WCl3 in P1 | r²SCAN+U+rVV10 | heat capacity at constant volume (50 K): 27.2 J/(mol K) | heat capacity at constant volume (100 K): 55.6 J/(mol K) | heat capacity at constant volume (200 K): 82.4 J/(mol K) | heat capacity at constant volume (298 K): 91.2 J/(mol K) | heat capacity at constant volume (600 K): 97.6 J/(mol K) | heat capacity at constant volume (1000 K): 98.8 J/(mol K)
U2Co3Ge in P6_3/mmc | r2SCAN | heat capacity at constant volume (50 K): 44.4 J/(mol K) | heat capacity at constant volume (100 K): 96.6 J/(mol K) | heat capacity at constant volume (200 K): 132.0 J/(mol K) | heat capacity at constant volume (298 K): 141.0 J/(mol K) | heat capacity at constant volume (600 K): 147.6 J/(mol K) | heat capacity at constant volume (1000 K): 148.8 J/(mol K)